{"formula": "ordered ZnSn0.5Si0.5P2", "sg": "I-4, #82", "case": "neutral vacancy on the Si sublattice, Si-rich", "xc": "DFT-r2SCAN", "remark": "ends as P on Si's site beside a vacancy of P", "formation energy E_f [eV]": 2.34}
{"formula": "Mg6Rh5Pd", "sg": "Cmmm", "xc": "DFT-r2SCAN", "C11 [GPa]": 217, "C12 [GPa]": 64.3, "C13 [GPa]": 92.4, "C22 [GPa]": 217, "C23 [GPa]": 92.4, "C33 [GPa]": 188}
{"formula": "zincblende cadmium(II) telluride", "case": "W dopant on a Cd site", "xc": "r2SCAN+rVV10 with HSE06 band edges", "zero-phonon energy for electron capture at a centre of charge +2 [eV]": 0.81, "reorganisation energy λ for electron capture by a centre of charge +2 [eV]": 0.22, "avg. phonon energy (e⁻ capture at q = +2) [meV]": 13, "lower limit of the Huang-Rhys parameter for electron capture at q = +2": 16.7, "classical energy barrier to non-radiative electron capture by the defect in charge state +2 [eV]": 0.40, "vertical emission energy for radiative electron capture by the +2 state [eV]": 0.59}
{"formula": "KCdSb", "sg": "Pnma", "xc": "r2SCAN+rVV10", "average Bader charge of K [e]": 0.75, "average Bader charge of Cd [e]": 0.22, "average Bader charge of Sb [e]": -0.97}
{"formula": "PdAlCrO6", "sg": "P42nm, #102", "xc": "DFT-r2SCAN", "hole effective mass in the ab plane [mₑ]": 0.69, "effective mass of holes in the c direction [mₑ]": 27}
{"formula": "Sc6AuBi2", "sg": "P-62m", "xc": "DFT-r2SCAN", "net spin moment μS from a spin-orbit calculation [μB per formula unit]": 5.38}
{"formula": "ZnHfO3", "sg": "Pnma, #62", "xc": "DFT-r2SCAN", "lattice constant a [Å]": 5.399, "b-axis length [Å]": 7.862, "lattice parameter c [Å]": 5.320, "D_calc [g/cm^3]": 8.586, "average nearest-neighbour interatomic distance [Å]": 2.018, "mean interatomic distance between hafnium and its 6 nearest neighbouring atoms [Å]": 2.089}
{"formula": "Sr2Ni3IrSn4", "sg": "P-4m2, #115", "xc": "DFT-r2SCAN", "relative change in magnetic moment per unit volumetric strain, (dM/M)/(dV/V)": 1.88, "bulk modulus (K) [GPa]": 87.2}
{"formula": "MoGeSi", "sg": "P4/nmm, #129", "xc": "DFT-r2SCAN", "V/N [Å³ per atom]": 15.0}
{"formula": "ScTiIr", "sg": "P-62m, #189", "xc": "DFT-r2SCAN", "electron occupation of the 3d subshell per scandium atom": 1.8, "occupied Sc 3d band centre relative to EF [eV]": -2.09, "electron occupation of the 3d subshell per titanium atom": 2.9, "occupied Ti 3d band centre relative to EF [eV]": -1.96, "electron occupation of the 5d subshell per iridium atom": 8.0, "occupied Ir 5d band centre relative to EF [eV]": -3.12}
{"formula": "PtPd9Au2", "sg": "P4/mmm", "case": "neutral Pd vacancy (site 3 of 4), 24-atom cell", "xc": "DFT-r2SCAN", "mean radial displacement of the defect's first coordination shell (positive outward) [Å]": -0.023, "largest displacement of a host atom [Å]": 0.039}
{"formula": "amorphous Si72Ca16P6Ti6 oxide", "xc": "r2SCAN+rVV10", "remark": "a learned potential made the glass", "electronic contribution to the dielectric constant": 2.44, "static dielectric constant (electronic + ionic)": 5.88}